{"compound": "zircon-type HfSiO₄", "system": "nitrogen dopant on an oxygen site adjacent to a silicon-on-hafnium antisite", "method": "PBE0", "(+1/+3) thermodynamic transition level above the valence band edge [eV]": 2.37, "(0/+1) thermodynamic transition level above the valence band edge [eV]": 2.83, "(-1/0) thermodynamic transition level above the valence band edge [eV]": 2.90, "(-2/-1) thermodynamic transition level above the valence band edge [eV]": 5.90, "(-3/-2) thermodynamic transition level above the valence band edge [eV]": 6.60}
{"compound": "Ba3HfF10", "space_group": "Cmcm", "system": "interstitial H", "method": "DD-RSH-CAM", "(-1/+1) thermodynamic transition level above the valence band edge [eV]": 8.65, "(-1/+1) thermodynamic transition level below the conduction band edge [eV]": 3.91}
{"compound": "Cd1 Cl1 S2 Sb1", "space_group": "Pnma", "system": "samarium dopant on a cadmium site", "method": "hybrid DFT (HSE06)", "remark": "4f levels left out", "(0/+1) thermodynamic transition level above the valence band edge [eV]": 2.41, "(0/+1) thermodynamic transition level below the conduction band edge [eV]": 0.00}
{"compound": "La1 O1 P1 Zn1", "space_group": "P4/nmm", "system": "oxygen vacancy", "method": "DD-RSH-CAM", "remark": "further charges may be stable", "(+1/+2) thermodynamic transition level above the valence band edge [eV]": 0.92, "(+1/+2) thermodynamic transition level below the conduction band edge [eV]": 0.82}
{"compound": "KNb3O8", "space_group": "Cmcm", "system": "Cl on O's site, site 8f at 0 0.43 0.56", "method": "hybrid DFT (HSE06)", "remark": "further charges may be stable", "(0/+1) thermodynamic transition level above the valence band edge [eV]": 3.67, "(0/+1) thermodynamic transition level below the conduction band edge [eV]": 0.45}
{"compound": "Ag2 Ba1 Se4 Sn1", "space_group": "I222", "system": "nitrogen dopant on a selenium site", "method": "DD-RSH-CAM", "(-1/0) thermodynamic transition level above the valence band edge [eV]": 0.03, "(-1/0) thermodynamic transition level below the conduction band edge [eV]": 1.26}
{"compound": "Dy4Te3S4", "space_group": "C2/m", "system": "Te vacancy, site 4i at 0.37 0 0.63", "method": "r2SCAN+rVV10 with HSE06 band edges", "remark": "further charges may be stable; 4f levels left out", "(-2/0) thermodynamic transition level above the valence band edge [eV]": 1.75, "(-2/0) thermodynamic transition level below the conduction band edge [eV]": 0.32}
{"compound": "alpha-Al₂O₃", "system": "carbon dopant on an aluminum site adjacent to an yttrium dopant on an aluminum site", "method": "hybrid DFT (HSE06)", "remark": "C_Al–Y_Al(-3) can rearrange into a lower defect; C_Al–Y_Al(-3) is lower with its parts further apart; C_Al–Y_Al(-3) has rearranged away from the named sites", "(-3/-1) thermodynamic transition level above the valence band edge [eV]": 6.10, "(-3/-1) thermodynamic transition level below the conduction band edge [eV]": 2.01}
{"compound": "K2NiF4-type Ca₂GeO₄", "system": "hydrogen interstitial", "method": "hybrid DFT (HSE06)", "(-1/+1) thermodynamic transition level above the valence band edge [eV]": 3.57, "(-1/+1) thermodynamic transition level below the conduction band edge [eV]": 1.52}
{"compound": "Ga2 Ge1 Te1", "space_group": "I4̄2d", "system": "tellurium interstitial", "method": "r2SCAN+rVV10 with HSE06 band edges", "remark": "further charges may be stable", "(-2/0) thermodynamic transition level above the valence band edge [eV]": 1.03, "(-2/0) thermodynamic transition level below the conduction band edge [eV]": 0.11}
{"compound": "Li3 P7", "space_group": "P2₁2₁2₁", "system": "selenium dopant on a phosphorus site, site 4a at 0.03 0.93 0.23", "method": "r2SCAN with HSE06 band edges", "(0/+1) thermodynamic transition level above the valence band edge [eV]": 1.46, "(0/+1) thermodynamic transition level below the conduction band edge [eV]": 1.08, "(-1/0) thermodynamic transition level above the valence band edge [eV]": 1.50, "(-1/0) thermodynamic transition level below the conduction band edge [eV]": 1.04}
{"compound": "BaTe4O9", "space_group": "C2/c", "system": "interstitial Ba", "method": "hybrid DFT (HSE06)", "remark": "further charges may be stable", "(0/+2) thermodynamic transition level above the valence band edge [eV]": 2.93, "(0/+2) thermodynamic transition level below the conduction band edge [eV]": 1.37}
{"compound": "c-Si", "system": "substitutional selenium adjacent to substitutional tellurium", "method": "hybrid DFT (HSE06)", "(+1/+2) thermodynamic transition level above the valence band edge [eV]": 0.77, "(+1/+2) thermodynamic transition level below the conduction band edge [eV]": 0.37, "(0/+1) thermodynamic transition level above the valence band edge [eV]": 1.03, "(0/+1) thermodynamic transition level below the conduction band edge [eV]": 0.11}
{"compound": "Ga2 Mg1 N4 Si1", "space_group": "I4̄2m", "system": "magnesium vacancy", "method": "hybrid DFT (HSE06)", "remark": "further charges may be stable", "(0/+1) thermodynamic transition level above the valence band edge [eV]": 0.84, "(0/+1) thermodynamic transition level below the conduction band edge [eV]": 3.36, "(-1/0) thermodynamic transition level above the valence band edge [eV]": 1.46, "(-1/0) thermodynamic transition level below the conduction band edge [eV]": 2.73, "(-2/-1) thermodynamic transition level above the valence band edge [eV]": 1.83, "(-2/-1) thermodynamic transition level below the conduction band edge [eV]": 2.37}
{"compound": "beta-Ga2O3", "space_group": "C2/m", "system": "C on O's site next to Ge on Ga's site", "method": "DFT (r2SCAN)", "(0/+1) thermodynamic transition level above the valence band edge [eV]": 1.98, "(-1/0) thermodynamic transition level above the valence band edge [eV]": 2.68}
{"compound": "CuAu-ordered CuAlS₂", "system": "gadolinium dopant on a copper site", "method": "hybrid DFT (HSE06)", "remark": "further charges may be stable; 4f levels left out", "(0/+2) thermodynamic transition level above the valence band edge [eV]": 1.65, "(0/+2) thermodynamic transition level below the conduction band edge [eV]": 1.11, "(-2/0) thermodynamic transition level above the valence band edge [eV]": 2.60, "(-2/0) thermodynamic transition level below the conduction band edge [eV]": 0.16}
{"compound": "wurtzite AlN", "system": "boron dopant on an aluminum site adjacent to an aluminum vacancy", "method": "hybrid DFT (HSE06)", "remark": "B_Al–v_Al can rearrange into a lower defect", "(-3/-2) thermodynamic transition level above the valence band edge [eV]": 2.98, "(-3/-2) thermodynamic transition level below the conduction band edge [eV]": 2.61}
{"compound": "2H-WSe2", "space_group": "P63/mmc", "system": "Ta on W's site next to a vacancy of W", "method": "DFT (r2SCAN)", "remark": "at or just beyond a band edge in HSE06", "(0/+1) thermodynamic transition level above the valence band edge [eV]": -0.22}
{"compound": "F1 P1 Sr1 Zn1", "space_group": "P4/nmm", "system": "oxygen dopant on a phosphorus site", "method": "r2SCAN with HSE06 band edges", "remark": "further charges may be stable", "(-1/+1) thermodynamic transition level above the valence band edge [eV]": 1.30, "(-1/+1) thermodynamic transition level below the conduction band edge [eV]": 0.41}
{"compound": "rhombohedral Al₄C₃", "system": "carbon interstitial", "method": "hybrid DFT (HSE06)", "(+2/+4) thermodynamic transition level above the valence band edge [eV]": 0.20, "(+2/+4) thermodynamic transition level below the conduction band edge [eV]": 1.96, "(+1/+2) thermodynamic transition level above the valence band edge [eV]": 0.22, "(+1/+2) thermodynamic transition level below the conduction band edge [eV]": 1.93, "(0/+1) thermodynamic transition level above the valence band edge [eV]": 0.75, "(0/+1) thermodynamic transition level below the conduction band edge [eV]": 1.41}
{"compound": "Na14Mg2Te9", "space_group": "P-3", "system": "Co on Mg's site", "method": "r2SCAN+rVV10 with HSE06 band edges", "(0/+1) thermodynamic transition level above the valence band edge [eV]": 0.36, "(0/+1) thermodynamic transition level below the conduction band edge [eV]": 2.67, "(-1/0) thermodynamic transition level above the valence band edge [eV]": 2.56, "(-1/0) thermodynamic transition level below the conduction band edge [eV]": 0.46}
{"compound": "4H-SiC", "space_group": "P6₃mc", "system": "aluminum dopant on a silicon site adjacent to a fluorine interstitial", "method": "hybrid DFT (HSE06)", "(-2/0) thermodynamic transition level above the valence band edge [eV]": 1.64, "(-2/0) thermodynamic transition level below the conduction band edge [eV]": 1.50}
{"compound": "K3BAs2", "space_group": "C2/c", "system": "B vacancy", "method": "r2SCAN+rVV10 with HSE06 band edges", "(-1/0) thermodynamic transition level above the valence band edge [eV]": 1.67, "(-1/0) thermodynamic transition level below the conduction band edge [eV]": 0.43}
{"compound": "K3NaTh2O6", "space_group": "C2/c", "system": "N on O's site, site 8f at 0.15 0.27 0.65", "method": "DD-RSH-CAM", "(0/+1) thermodynamic transition level above the valence band edge [eV]": 2.70, "(0/+1) thermodynamic transition level below the conduction band edge [eV]": 4.35, "(-1/0) thermodynamic transition level above the valence band edge [eV]": 4.03, "(-1/0) thermodynamic transition level below the conduction band edge [eV]": 3.02}